{"formula": "B4Ca5O14Se", "sg": "P4/mnc", "xc": "r²SCAN", "density [g/cm^3]": 3.46, "ΔE vs. competing phases [meV atom⁻¹]": 81, "energy of cohesion [eV/atom]": 5.90}
{"formula": "Cl18Cs2Nb6Sr", "sg": "R-3", "xc": "r2SCAN+rVV10", "formation energy [eV/atom]": -1.9}
{"formula": "InAl2CrS6", "sg": "C2/c", "case": "at 300 K", "xc": "r²SCAN", "frequency below which phonons contribute 50% of κ_L [cm^-1]": 46, "frequency below which phonons contribute 90% of κ_L [cm^-1]": 130}
{"formula": "AlBa6O12Sc3", "sg": "Amm2", "xc": "SevenNet-0 (machine-learned potential)", "K_0 [GPa]": 91}
{"formula": "Br6CeCsLi", "sg": "P-31c", "xc": "r2SCAN+rVV10", "NN Li–Br separation [Å]": 2.74, "NN Ce–Br separation [Å]": 2.78, "NN Cs–Br separation [Å]": 3.56}
{"formula": "CsIrO8P2", "sg": "C2/m", "xc": "r²SCAN", "hull distance [meV atom⁻¹]": 11, "energy of cohesion [eV/atom]": 5.01, "density [g/cm^3]": 4.64, "spin-orbit-corrected formation energy per atom [eV/atom]": -1.910}
{"formula": "O2Pb", "sg": "I4/m", "xc": "r²SCAN", "modulus of elasticity in shear [GPa]": 16.0, "modulus of elasticity [GPa]": 44.7, "ν": 0.40, "density [g/cm^3]": 7.49, "bulk modulus (K) [GPa]": 68.4, "universal anisotropy": 17, "measured": "O2Pb (P42/mnm): density = 9.4 g/cm³ (298 K); O2Pb (rutile type, P42/mnm): bulk modulus = 175 GPa"}
{"formula": "O9V2Zn4", "sg": "P2_1", "case": "vanadium-site vacancy, 2a (0.14, 0.17, 0.0)", "xc": "HSE", "remark": "further charges may be stable", "(+1/0) defect level above the top of the valence band [eV]": 1.86, "(+1/0) defect level below the bottom of the conduction band [eV]": 2.13, "(0/-1) defect level above the top of the valence band [eV]": 2.20, "(0/-1) defect level below the bottom of the conduction band [eV]": 1.79, "(-1/-3) defect level above the top of the valence band [eV]": 2.32, "(-1/-3) defect level below the bottom of the conduction band [eV]": 1.67}